According to r²SCAN, Mo₅B₂As (I4/mcm) has a Mo 4d orbital occupancy per atom of 5.2, an occupied Mo 4d band center relative to the Fermi level of -3.39 eV, a B 2p orbital occupancy per atom of 2.4, an occupied B 2p band center relative to the Fermi level of -4.54 eV, an As 4s orbital occupancy per atom of 1.4 and an occupied As 4s band center relative to the Fermi level of -13.37 eV.
At the r²SCAN level, Al₂Pd₈Te (C2/m) shows a DOS at EF of 0.42 per eV per atom.
According to r²SCAN, the (111) face of antiperovskite InSc₃N (Sc₃In-terminated, with N beneath) has a work function Φ of 3.96 eV.
At the r²SCAN level, MoV₂Ta (P4/mmm) shows a mean ε2 over 800–2500 nm (interband only, no Drude term) of 35.
At the r2SCAN+U level, RbCoTc2O8 (P-3) shows a closest Tc–O contact distance of 1.72 Å, a closest Co–O contact distance of 2.05 Å and a closest Rb–O contact distance of 3.15 Å.
At the HSE level, Al₂SrSiO₃N₂ (P2₁2₁2₁) shows a theoretical minimum direct energy gap of 5.29 eV.
According to r²SCAN, CuNiCa (Imma) has an unscreened plasma energy of the conduction electrons of 3.61 eV, a minimum Drude plasma frequency over polarization directions of 3.34 eV, a first (lowest) plasmon energy of 10.34 eV, a plasmonic figure of merit −ε′/ε″ at 633 nm of 0.53, a solar absorptance of an opaque sample of 36 % and a daylight transmittance of a 10 nm film of 29 %.
At the HSE level, B substituting for Ga paired with F substituting for N (B_Ga–F_N) in gallium nitride (remark: shallow levels aren't counted) shows a maximum stable charge of 2 e and a most negative stable charge state of 0 e.
At the r2SCAN+rVV10 level, Ag2HgSnTeSe3 (Cm) shows a single-crystal elastic constant C46 of -0.2 GPa.
According to r2SCAN+rVV10 with HSE06 band edges, N substituting for C (N_C) in C₉H₂₁P (P-1) (2i site at (0.22, 0.33, 0.44)) has a zero-phonon line (ZPL) for hole capture at q = -1 of 2.99 eV, a structural relaxation energy after a defect of charge -1 captures a hole of 1.07 eV, a free-to-bound emission peak (radiative hole capture, initial q = -1) of 1.92 eV and a full width at half maximum of the emission band at 300 K for hole capture at charge -1 of 0.67 eV.
According to r²SCAN, CdAl4P4S (I-4) has a shear modulus G of 41 GPa and an elastic modulus (E) of 106 GPa.
According to HSE, Mg5PdCu4 (P4/mmm) (remark: doubtful: it includes the strain energy of another functional's geometry) has an E_f of -0.26 eV atom⁻¹.
According to r²SCAN, Ca2Ni2Au (Immm) has a hyperbolic bandwidth of 0.00 eV and a mean ε2 over 800–2500 nm (interband only, no Drude term) of 30.
At the SevenNet-l3i5 (machine-learned potential) level, ZrRh2Cu (Fm-3m) shows a softest optical mode frequency at q = 0 (negative if unstable) of 132.0 cm^-1.
At the r²SCAN level, Pd₅SrGe₃ (Cmcm) shows an imaginary dielectric function ε2 (interband only) at 3 eV of 9.9 and an imaginary dielectric function ε2 (interband only) at 5 eV of 5.6.
According to r2SCAN+rVV10, P-43m Cu3VS4(100) on Immm Rb2PtS2(001) has a minimum interfacial distance of 2.24 Å.